First-principles data

VMn2F6 (P4_2/mnm, no. 136) by DFT (PBE) → total spin moment per formula unit 0.00 μB
Ni3PtO6 (R3, no. 146) by DFT (PBEsol) (remark: not the ground state) → total magnetic moment 3.67 μB per formula unit